Ti3LaCa2N6(031) (space group Pmmn, #59) by DFT (r2SCAN) → work function Φ 2.32 eV
FeMn(102) (space group Pmma, #51) by DFT (r2SCAN) → work function Φ 4.28 eV
Pd2B (space group Pnnm), (110) surface, 13.8 Å film by hybrid DFT (HSE06) → work function Φ 4.28 eV
PtVTa6(110) (space group Pm-3, #200), terminated by 2 Ta over 2 Ta and 2 Ta by DFT (r2SCAN) → work function Φ 3.68 eV
InPd4Sb3 (space group Imm2), (010) surface, 11.2 Å film by hybrid DFT (HSE06) → work function Φ 5.06 eV
Sc5SiTe5 (space group C2/m), (010) surface by r²SCAN+rVV10 → work function Φ 4.08 eV
BaHgSn (space group P63/mmc), (11-24) surface, ending in BaHgSn over BaHgSn by DFT (r2SCAN) → work function Φ 3.44 eV
AlPd2(100) (space group Pnma, #62), terminated by Pd over Pd by DFT (r2SCAN) → work function Φ 4.14 eV
Ni2PtCo2, thin film exposing the (10-11) face, ~9 Å thick, indexed on the ordered crystal's axes, outermost Co replaced by Fe by DFT (r2SCAN) → work function Φ 4.62 eV
Sn2InAu8(100) (space group C2/m, #12), film thickness 22.1 Å by DFT (PBEsol) → work function Φ 4.53 eV
AlIrO4(100) (space group Cmmm, #65), film thickness 6.2 Å by DFT (LDA) → work function Φ 7.31 eV
SnGaScSrBaO3(102) (space group P4/nmm, #129) by DFT (r2SCAN) → work function Φ 2.25 eV
ordered Cs0.75K0.25(10-10) (space group P6_3/mmc, #194) by r²SCAN+rVV10 → work function Φ 2.05 eV
ZrCoIrIn (space group F-43m), (100) surface, ending in half a plane of CoIr over ZrIn by DFT (r2SCAN) → work function Φ 4.11 eV
Zr2Co2In (space group P4/mbm), (210) surface by DFT (r2SCAN) → work function Φ 3.62 eV
Sn3AuSr3(001) (space group C2/m, #12), terminated by SrSn over SrSn, SrSn and SrSn by DFT (r2SCAN) → work function Φ 3.23 eV